Computed values

1. Ga3AsO6 [Pm]: r2SCAN+D4 volume 12 Å³/atom
2. Cr2Ca2O5 [Ima2]: r2SCAN+U+rVV10 volume 12 Å³/atom